Q: What does r²SCAN give for PdFe (space group Cmmm, no. 65)?
A: The net magnetic moment is 3.4 μB per formula unit.

Q: What does LDA give for Co2Fe3 (space group Fmmm, no. 69) (remark: another spin order may be lower)?
A: The net magnetic moment is 10.58 μB per formula unit.

Q: What does HISS give for NbDyO4 (space group C2/c, no. 15) (remark: other calculations of this phase find no net moment)?
A: The net magnetic moment is 5.00 μB per formula unit.

Q: What does OFR2 give for rock-salt TmAs (space group Fm-3m, no. 225) (remark: other calculations of this phase find no net moment)?
A: The net magnetic moment is 1.69 μB per formula unit.